Crystal, Symmetry, Theory, Result
LaAgSnTe3, "Cmcm, orthorhombic", r2SCAN + spin-orbit coupling, valence spin splitting 0.00 meV; valence spin splitting coefficient α 0.00 eV Å; conduction spin splitting 0.00 meV; conduction spin splitting coefficient α 0.00 eV Å
Rb2Li2ZrSe4, "C2/m, monoclinic", r2SCAN + spin-orbit coupling, valence spin splitting 0.00 meV; valence spin splitting coefficient α 0.00 eV Å; conduction spin splitting 0.00 meV; conduction spin splitting coefficient α 0.00 eV Å
BaNb2O4, "Pbcm, orthorhombic", r2SCAN + spin-orbit coupling, valence spin splitting 0.00 meV; valence spin splitting coefficient α 0.00 eV Å; conduction spin splitting 0.00 meV; conduction spin splitting coefficient α 0.00 eV Å
FrPdIO6, "P312, trigonal", r2SCAN + spin-orbit coupling, valence spin splitting 100 meV; conduction spin splitting 9 meV
SrTaO2N, Ima2, r2SCAN + spin-orbit coupling, valence spin splitting 0.00 meV; conduction split off energy 0.36 eV; conduction spin splitting 56 meV; conduction spin splitting coefficient α 0.61 eV Å
BaBe2(PO4)2, P-3m1, r2SCAN + spin-orbit coupling, valence spin splitting 0.00 meV; valence spin splitting coefficient α 0.00 eV Å; conduction spin splitting 0.00 meV; conduction spin splitting coefficient α 0.00 eV Å
C12H8ClN3OS, P-1, r2SCAN + spin-orbit coupling, valence spin splitting 0.00 meV; valence spin splitting coefficient α 0.00 eV Å; conduction spin splitting 0.00 meV; conduction spin splitting coefficient α 0.00 eV Å
Cs2HfO3, "Cmcm, orthorhombic", r2SCAN + spin-orbit coupling, valence spin splitting 0.00 meV; valence spin splitting coefficient α 0.00 eV Å; conduction spin splitting 0.00 meV; conduction spin splitting coefficient α 0.00 eV Å
Na2Tl2OBr2, "I4/mmm, tetragonal", r2SCAN + spin-orbit coupling, valence spin splitting 0.00 meV; valence spin splitting coefficient α 0.00 eV Å; conduction spin splitting 0.00 meV; conduction spin splitting coefficient α 0.00 eV Å
NaLuZn2F8, "I422, tetragonal", r2SCAN + spin-orbit coupling, valence spin splitting 8 meV; valence spin splitting coefficient α 0.08 eV Å; conduction spin splitting 0.00 meV
Rb2TiBr6, "Fm-3m, cubic", r2SCAN + spin-orbit coupling, valence spin splitting 0.00 meV; valence spin splitting coefficient α 0.00 eV Å; conduction spin splitting 0.00 meV; conduction spin splitting coefficient α 0.00 eV Å
Mg3MoN4, "Pmn21, orthorhombic", r2SCAN + spin-orbit coupling, valence spin splitting 0.00 meV; conduction spin splitting 0.00 meV
K3BiS3, P213, r2SCAN + spin-orbit coupling, valence spin splitting 32 meV; conduction spin splitting 0.00 meV; conduction spin splitting coefficient α 0.08 eV Å
BaAgPoF, "P4/nmm, tetragonal", r2SCAN + spin-orbit coupling, valence spin splitting 0.00 meV; valence spin splitting coefficient α 0.00 eV Å; conduction spin splitting 0.00 meV; conduction spin splitting coefficient α 0.00 eV Å
SrLaAlS4, "P21/m, monoclinic", r2SCAN + spin-orbit coupling, valence spin splitting 0.00 meV; valence spin splitting coefficient α 0.00 eV Å; conduction spin splitting 0.00 meV; conduction spin splitting coefficient α 0.00 eV Å
ε-GaSe, -, r2SCAN + spin-orbit coupling, valence spin splitting 0.00 meV; conduction spin splitting 0.00 meV